Simulation summary

r2SCAN meta-GGA run on Sr-Ca-Pd compound SrCa4Pd5 (P4/mmm) finished: ΔEf = -0.63 eV atom⁻¹